## CaIr2O6 in Pnma, (010) surface, ending in half a plane of CaO2 over O
r2SCAN meta-GGA results
E_surf: 1.19 J m-2

## NiAu6Cu5 in Immm, (001) surface, 17.9 Å film
DFT-LDA results
remark: doubtful: it includes the strain energy of another functional's geometry
E_surf: 1.83 J m-2

## SnGe₃(210) surface in P-4m2, #115
r2SCAN meta-GGA results
E_surf: 0.97 J m-2

## C15 ZrZn2 in Fd-3m, (210) surface
r2SCAN meta-GGA results
E_surf: 1.82 J m-2

## LiBiSnTe₃(010) surface in Imm2, #44
r²SCAN+rVV10 results
E_surf: 0.33 J m-2

## Ba₂IrO₅(101) surface in Pnma, #62
r2SCAN meta-GGA results
E_surf: 0.58 J m-2

## YNiGe₃(010) surface in Cmmm, #65, 2 Ge termination above Ni
r2SCAN meta-GGA results
E_surf: 1.65 J m-2

## La₂Co(20-1) surface in C2/m, #12, spin-restricted
r²SCAN+rVV10 results
E_surf: 0.64 J m-2